Calculated properties

Al$_3$Ni$_2$Y$_2$ (C2/m) by r2SCAN -> hydrostatic bulk modulus 95.9 GPa